Computed values

Q: What does r2SCAN meta-GGA give for GeNi2Zn3 (Fd-3m)?
A: The density is 8.25 g/cm³, the energy above competing phases is 13 meV/atom, the cohesive energy is 3.14 eV/atom and the states at Fermi level is 0.32 per eV per atom.
In the lab, GeNi2Zn3 (Fd-3m) shows a density of 7.96 g/cm³ (Ni2SiZn3 type, X-ray density, X-ray diffraction).

Q: What does r2SCAN+rVV10 give for (Ta2O5)0.541(La2O3)0.261(SiO2)0.108(HfO2)0.09 glass (remark: a learned potential made the glass)?
A: The density is 7.298 g/cm³, the Young's modulus is 93.035 GPa, the mean coordination of the cations is 6.241, the mean bond length is 2.171 Å and the formation energy is -3.295 eV/atom.

Task: estimate the r2SCAN+rVV10 result for (Al2O3)0.551(Li2O)0.318(SiO2)0.131 glass (remark: a learned potential made the glass).
Answer: density 2.635 g/cm³, Young's modulus 111.220 GPa, mean coordination of the cations 4.089, mean bond length 1.840 Å and formation energy -2.994 eV/atom

Q: What does r2SCAN meta-GGA give for amorphous Co46Ni33P11Fe10 (remark: a learned potential made the glass)?
A: The density is 8.356 g/cm³, the mean coordination is 12.3, the mean bond length is 2.492 Å and the formation energy is -0.0451 eV/atom.

Q: What does r2SCAN+D3(BJ) give for InPS3 (C2/m)?
A: The density is 3.735 g/cm³, the mean distance to the nearest neighbour is 2.358 Å, the lattice constant a is 18.90 Å, the lattice constant b is 3.722 Å, the lattice constant c is 6.126 Å and the β of the conventional cell is 93.33 °.

Task: estimate the r2SCAN meta-GGA result for CO3Sr (P63/m).
Answer: density 3.03 g/cm³, energy above competing phases 150 meV/atom and cohesive energy 5.90 eV/atom
In experiments on CO3Sr (strontianite, Pnma), the density is 3.7 g/cm³ (298 K).

Task: estimate the r2SCAN+D3(BJ) result for HfSe4Sn (P-1) (P-1 ordering, 50% unlike pairs).
Answer: density 6.448 g/cm³, mean distance to the nearest neighbour 2.664 Å, lattice constant a 8.584 Å, lattice constant b 8.612 Å and lattice constant c 10.01 Å

Task: estimate the r2SCAN meta-GGA result for LaO3Sc (R3c).
Answer: density 5.77 g/cm³, energy above competing phases 21 meV/atom and cohesive energy 7.11 eV/atom
Experiment gives LaO3Sc (perovskite, Pnma) a density of 5.786 g/cm³ (from unit-cell volume).

Task: estimate the r2SCAN+rVV10 result for (Ta2O5)0.77(Nb2O5)0.23 glass (remark: a learned potential made the glass).
Answer: density 6.678 g/cm³, Young's modulus 93.671 GPa, mean coordination of the cations 5.607, mean bond length 1.956 Å and formation energy -2.986 eV/atom

Task: estimate the r2SCAN meta-GGA result for BCoMo (Pnma).
Answer: density 9.11 g/cm³, energy above competing phases 4 meV/atom, cohesive energy 5.87 eV/atom and states at Fermi level 0.26 per eV per atom

Task: estimate the DFT (PBEsol) result for Sc5Se8 (C2/m).
Answer: density 4.58 g/cm³, energy above competing phases 71 meV/atom and states at Fermi level 0.33 per eV per atom

Q: What does r2SCAN+rVV10 give for (Al2O3)0.342(GeO2)0.376(ZrO2)0.282 glass (remark: a learned potential made the glass)?
A: The density is 4.118 g/cm³, the Young's modulus is 126.979 GPa, the mean coordination of the cations is 4.995, the mean bond length is 1.896 Å and the formation energy is -2.852 eV/atom.